Simulation summary

Q: What does HSE06 give for AlZn2Sc3 (P-3m1, No. 164)?
A: The unit cell volume (Z = 1) is 114.3 Å³.

Q: What does rev-vdW-DF2 give for RuPdCaGe2 (I-4m2, No. 119)?
A: The unit cell volume is 186.6 Å³ and the number of formula units Z is 2.

Q: What does GFN1-xTB (tight binding) give for B4N3P (Imm2, No. 44)?
A: The unit cell volume (Z = 2) is 161.4 Å³ and the volume per atom is 10.08 Å³.

Task: estimate the PBE result for GeVO4 (I4_1md, No. 109).
Answer: unit cell volume 237.6 Å³ and number of formula units Z 4